Computed values

| formula | theory | specific interfacial energy [J m-2] |
|---|---|---|
| Ti2N contact to SiGe(110) | r2SCAN | 1.12 |